| compound | symmetry | theory | remark | bulk over shear modulus | longitudinal sound speed [km/s] | transverse sound speed [km/s] | mean sound speed [km/s] | Debye temperature [K] | minimum lattice thermal conductivity [W/(m K)] | experimental value |
|---|---|---|---|---|---|---|---|---|---|---|
| Ti$_{4}$Zn$_{2}$O | #227 | r²SCAN | metallic, and in good metals electrons carry most of the heat | 2.09 | 6.51 | 3.52 | 3.93 | 488 | 1.3 | - |
| NiTi6N4 | Cmcm | r²SCAN | metallic, and in good metals electrons carry most of the heat | 1.69 | 8.74 | 5.03 | 5.58 | 749 | 2.1 | - |
| alpha-PbO2-type GeO$_{2}$ | - | r²SCAN | - | 1.77 | 8.52 | 4.84 | 5.38 | 766 | 2.3 | GeO2 (rutile, P42/mnm): longitudinal speed of sound 8.56 km/s (293 K, Hill average of single-crystal elastic constants, ultrasonic pulse), transverse speed of sound 4.902 km/s (293 K, Hill average of single-crystal elastic constants, ultrasonic pulse); GeO2 (tetragonal, P42/mnm): Debye temperature 870 K |
| BaSi$_{2}$O$_{5}$ | #62 | r²SCAN | - | 3.27 | 3.88 | 1.81 | 2.03 | 241 | 0.66 | - |
| Ag$_{4}$HgSi$_{2}$S$_{7}$ | #9 | r²SCAN | - | 3.66 | 3.83 | 1.71 | 1.93 | 206 | 0.52 | - |
| Mg$_{4}$Pd$_{2}$Au$_{3}$ | #12 | r²SCAN | metallic, and in good metals electrons carry most of the heat | 2.72 | 3.97 | 1.97 | 2.22 | 258 | 0.68 | - |
| Y2RuAu | Fm-3m | r²SCAN | metallic, and in good metals electrons carry most of the heat | 3.07 | 4.08 | 1.95 | 2.19 | 235 | 0.58 | - |
| MgRh$_{3}$Si$_{7}$ | #167 | r²SCAN | metallic, and in good metals electrons carry most of the heat | 2.18 | 6.88 | 3.67 | 4.10 | 499 | 1.3 | - |
| YAg$_{4}$Si$_{2}$ | #65 | r²SCAN | metallic, and in good metals electrons carry most of the heat | 2.47 | 4.61 | 2.36 | 2.65 | 300 | 0.75 | - |
| Ca$_{3}$Y$_{3}$AgS$_{8}$ | #166 | r²SCAN | - | 1.66 | 5.78 | 3.34 | 3.71 | 386 | 0.85 | - |
| LaAsO$_{3}$ | #14 | r²SCAN | - | 2.01 | 4.86 | 2.66 | 2.96 | 357 | 0.92 | - |
| Ag$_{2}$SnTe$_{2}$S | #36 | r2SCAN+rVV10 | - | 3.84 | 3.27 | 1.44 | 1.63 | 156 | 0.36 | - |
| AgZnVO$_{4}$ | #82 | r²SCAN | - | 4.32 | 4.31 | 1.81 | 2.05 | 246 | 0.72 | - |
| neodymium ruthenium boride NdRu₃B₂ | P6/mmm | r²SCAN | metallic, and in good metals electrons carry most of the heat | 2.10 | 6.22 | 3.36 | 3.75 | 470 | 1.3 | - |
| ordered La$_{3}$SiTe$_{1.5}$Se$_{0.5}$ | #12 | r2SCAN+rVV10 | metallic, and in good metals electrons carry most of the heat | 1.79 | 4.27 | 2.41 | 2.68 | 252 | 0.50 | - |
| Cs2MnSnTe4 | Fddd | r2SCAN+rVV10 | - | 2.29 | 2.12 | 1.11 | 1.25 | 108 | 0.20 | - |
| C$_{16}$H$_{12}$Mn$_{3}$N$_{2}$O$_{16}$ | #2 | r2SCAN+rVV10 | - | 2.09 | 5.07 | 2.74 | 3.06 | 428 | 1.3 | - |
| Zn2NiSeO6 | C2/c | r2SCAN+U | - | 2.75 | 6.52 | 3.23 | 3.62 | 492 | 1.5 | - |
| BaFeF$_{4}$ | #36 | r2SCAN+U | - | 2.42 | 4.32 | 2.23 | 2.50 | 300 | 0.79 | - |
| C$_{14}$H$_{32}$N$_{6}$ | #2 | r2SCAN+rVV10 | - | 1.77 | 4.50 | 2.55 | 2.84 | 436 | 1.4 | - |
| ordered Sr$_{0.5}$Ca$_{0.5}$LaSe$_{2}$ | #10 | r2SCAN+rVV10 | metallic, and in good metals electrons carry most of the heat | 1.75 | 4.50 | 2.56 | 2.85 | 280 | 0.58 | - |
| ordered Y$_{3}$SiTe$_{1.5}$Se$_{0.5}$ | #12 | r2SCAN+rVV10 | metallic, and in good metals electrons carry most of the heat | 1.57 | 4.88 | 2.86 | 3.18 | 316 | 0.66 | - |
| YNi2Si3 | I4/mmm | r²SCAN | metallic, and in good metals electrons carry most of the heat | 1.73 | 6.82 | 3.90 | 4.33 | 523 | 1.3 | - |
| Sc3TiPt12 | P4/mmm | r²SCAN | metallic, and in good metals electrons carry most of the heat | 2.22 | 4.66 | 2.47 | 2.76 | 330 | 0.86 | - |
| urusovite CuAlO(AsO$_{4}$) | - | r²SCAN | - | 1.97 | 5.59 | 3.08 | 3.43 | 435 | 1.2 | - |
| BaLa$_{5}$Sb$_{6}$ | #12 | r2SCAN+rVV10 | metallic, and in good metals electrons carry most of the heat | 2.18 | 3.72 | 1.99 | 2.22 | 200 | 0.39 | - |
| CaMg$_{5}$Cu$_{2}$ | #71 | r²SCAN | metallic, and in good metals electrons carry most of the heat | 2.14 | 5.06 | 2.72 | 3.03 | 324 | 0.75 | - |
| MgNiPt$_{4}$Ga$_{2}$ | #123 | r²SCAN | metallic, and in good metals electrons carry most of the heat | 2.69 | 4.48 | 2.23 | 2.50 | 307 | 0.85 | - |
| NiTi$_{2}$S$_{4}$ | #12 | r²SCAN | - | 1.39 | 6.14 | 3.72 | 4.11 | 483 | 1.2 | - |
| Sr$_{2}$AgGe | #11 | r²SCAN | metallic, and in good metals electrons carry most of the heat | 1.74 | 3.57 | 2.04 | 2.26 | 216 | 0.44 | - |
| pyrochlore Er$_{2}$Ti$_{2}$O$_{7}$ | - | r²SCAN | - | 1.85 | 7.13 | 4.00 | 4.45 | 588 | 1.7 | - |
| ZrZnAl | #74 | r²SCAN | metallic, and in good metals electrons carry most of the heat | 1.38 | 6.23 | 3.78 | 4.18 | 483 | 1.2 | - |